Computed values

formula, symmetry, functional, volume-normalised absorption cross-section of a small spherical particle in water over 400–700 nm [μm²/μm³], volume-normalised absorption cross-section of a small spherical particle in water over 700–1350 nm [μm²/μm³]
MoNiPt2, Pmmn, r²SCAN, 7.1, 2.6
Co₂LaSiP, "I4mm, No. 107", r²SCAN, 16, 8.2
PtLa₆Se₃S₂, "C2/m, No. 12", r2SCAN+rVV10, 22, 15
SrCuGe, I41md, r²SCAN, 32, 7.5
RuHoSi, "Pnma, No. 62", r²SCAN, 13, 5.7
Al₂Au₃Sr₃, "Cmcm, No. 63", r²SCAN, 26, 5.1
BaPtCd2, Cmcm, r²SCAN, 22, 6.8
Y₅Sb₄Se, "I4/mmm, No. 139", r2SCAN+rVV10, 13, 5.4
SnPdLaGe, "Cmcm, No. 63", r²SCAN, 16, 7.1
CuPdHf₄P₂, "Pm, No. 6", r²SCAN, 14, 7.0
Ga₂AgSc₅, "I4/mcm, No. 140", r²SCAN, 26, 5.5
ZnCo₂Hf, "P4/mmm, No. 123", r²SCAN, 12, 4.0
Al₃Ga₈Sr₃, "Immm, No. 71", r²SCAN, 10, 4.4
Bi₂Ca₆ON, "Fm3̄m, No. 225", r²SCAN, 4.5, 14
ZnCu₂Ni₂, "C2/m, No. 12", r²SCAN, 18, 5.1
MgAlB14, Imma, r²SCAN, 4.3, 9.8
Mg3Ta2Al18, Fd-3m, r²SCAN, 8.4, 2.4
Ga₄Ru₃Ni, "Pmmm, No. 47", r²SCAN, 17, 8.0
RuHf₆Sb₂, "P6̄2m, No. 189", r²SCAN, 14, 4.8
GaCu₂Sr, "Pmmn, No. 59", r²SCAN, 37, 3.6
Ir₅Rh₆Ni, "Cmmm, No. 65", r²SCAN, 6.6, 1.6
Sn₂Y₆SbTe₃, "C2/m, No. 12", r2SCAN+rVV10, 14, 5.7
WTa, "Cmmm, No. 65", r²SCAN, 12, 5.2
AgY₆Se₅, "C2/m, No. 12", r²SCAN, 36, 6.7